Mg2MnN2 in C2/m by r²SCAN -> bulk elastic modulus 105 GPa
triclinic Ga3 Mn1 O6 in P1, triclinic by r2SCAN+U -> bulk elastic modulus 213 GPa